Computed values

Calculations on Ti6Pd7Al16 in Fm-3m with r2SCAN yield an electron-phonon coupling strength of 0.66, a share of the total EPC constant due to the three lowest-frequency phonon branches of 41 %, a T_c of 2.7 K, a superconducting Tc from anisotropic theory of 3.2 K, a McMillan superconducting critical temperature of 3.1 K and a T_c^AD of 3.2 K.